First-principles data

## tetragonal Ba2CuScO4 in P4/mmm
DFT (r2SCAN) results
unit-cell volume (8 atoms): 135.8 Å³

## triclinic LiSrAl3N4 in P-1
MS2 results
unit-cell volume: 410.4 Å³
number of atoms in the cell: 36

## Hf2Co3Si4 in P-3m1
PET-OMat-S (machine-learned potential) results
unit-cell volume (Z = 1): 136.5 Å³

## cubic NaEuHfWO6 in F-43m
SevenNet-0 (machine-learned potential) results
unit-cell volume: 535.4 Å³
number of atoms in the cell: 40
volume per atom: 13.38 Å³

## Ba2UO2N2 in I4/mmm
DFT (r2SCAN) results
unit-cell volume (14 atoms): 253.0 Å³

## triclinic C8H14N4O4 in P-1
r2SCAN+rVV10 results
unit-cell volume (Z = 2): 521.4 Å³

## monoclinic PdN2O6 in P21/c
r2SCAN+rVV10 results
unit-cell volume (18 atoms): 210.9 Å³

## monoclinic Sr6P2NS in P21/c
r2SCAN+rVV10 results
unit-cell volume: 565.4 Å³
number of formula units Z: 2

## rhombohedral Sr2NBr in R-3m
DFT-PBE results
unit-cell volume (hexagonal axes, 12 atoms): 301.1 Å³

## rhombohedral Ti3Si2N6 in R-3m
DFT (r2SCAN) results
unit-cell volume (hexagonal axes, 33 atoms): 332.6 Å³
volume per atom: 10.08 Å³

## hexagonal LuIrAs in P-62m
DFT (r2SCAN) results
unit-cell volume: 157.0 Å³
number of formula units Z: 3
volume per atom: 17.45 Å³

## monoclinic La2NiInO6 in P21/c
r2SCAN+U results
unit-cell volume (20 atoms): 256.8 Å³

## WTiO4 in I-4m2
DFT-PBE results
unit-cell volume (12 atoms): 134.4 Å³

## cubic Hg4TeSe3 in P-43m
PET-OMat-S (machine-learned potential) results
unit-cell volume: 258.5 Å³
number of formula units Z: 1

## diamond-cubic Ge in Fd-3m
DFT-PBEsol results
unit-cell volume (8 atoms): 182.9 Å³

## hexagonal Mg3BAsO3 in P63/mmc
PET-OMAD-S+D3(BJ) (machine-learned potential) results
unit-cell volume: 209.0 Å³
number of atoms in the cell: 16
volume per atom: 13.06 Å³

## monoclinic MgMn2FeO4 in Pc
r2SCAN+U results
unit-cell volume: 165.9 Å³
number of atoms in the cell: 16

## monoclinic MgZnCl4 in C2/m
SevenNet-0+D3(BJ) (machine-learned potential) results
unit-cell volume: 263.2 Å³
number of formula units Z: 2
volume per atom: 21.93 Å³

## TaAuPtNi in I-4m2
r2SCAN+rVV10 results
unit-cell volume: 118.1 Å³
number of atoms in the cell: 8
volume per atom: 14.77 Å³

## cubic Ba2ScRuO6 in Fm-3m
SevenNet-0 (machine-learned potential) results
unit-cell volume (40 atoms): 558.0 Å³

## tetragonal Ba2IrRhSb2F2 in P-4m2
PET-MAD-S 1.6 (machine-learned potential) results
unit-cell volume (Z = 1): 182.2 Å³
volume per atom: 22.78 Å³

## orthorhombic MnGaB in Cmmm
DFT (r2SCAN) results
unit-cell volume: 140.0 Å³
number of atoms in the cell: 12

## Y2SbTe in P4/mmm
MACE-MPA-0 (machine-learned potential) results
unit-cell volume: 118.5 Å³
number of atoms in the cell: 4

## monoclinic RbOsOBr4 in C2/m
r2SCAN+rVV10 results
unit-cell volume: 365.1 Å³
number of atoms in the cell: 14

## orthorhombic Ni2Cu2Al2In in Amm2
DFT (r2SCAN) results
unit-cell volume: 366.9 Å³
number of formula units Z: 4
volume per atom: 13.10 Å³

## orthorhombic BaSrGa2Se5 in Pbca
r2SCAN+rVV10 results
unit-cell volume (72 atoms): 1974 Å³
volume per atom: 27.41 Å³

## trigonal Sr2ZnAs2 in P3m1
PET-OMat-S (machine-learned potential) results
unit-cell volume: 150.7 Å³
number of formula units Z: 1

## monoclinic BaSr2Pb3Se6 in C2/m
r2SCAN0 results
unit-cell volume (Z = 2): 745.0 Å³

## rhombohedral SrAl2O(BO3)2 in R-3c
DFT (r2SCAN) results
unit-cell volume (hexagonal axes, 72 atoms): 1004 Å³

## Al
optB88-vdW results
unit-cell volume: 68.27 Å³
number of atoms in the cell: 4
volume per atom: 17.07 Å³

## trigonal MoCu4Be7 in P3m1
DFT (r2SCAN) results
unit-cell volume (Z = 1): 116.5 Å³

## rhombohedral ZnSnCl6 in R-3
DFT-PBE results
unit-cell volume (hexagonal axes): 587.0 Å³
number of formula units Z: 3
volume per atom: 24.46 Å³